Computed values

PBEsol+DMFT gives the Zr-V-Au compound Zr₅VAu₂ (P-4m2) (remark: not the ground state) a γ of 44.616 mJ/(mol K²). r²SCAN predicts that K2LiAlH6 (R-3m) has a C_V at 50 K of 24 J/(mol K), a C_V at 100 K of 59 J/(mol K), a C_V at 200 K of 99 J/(mol K), a C_V at 298 K of 131 J/(mol K), a C_V at 600 K of 195 J/(mol K) and a C_V at 1000 K of 225 J/(mol K).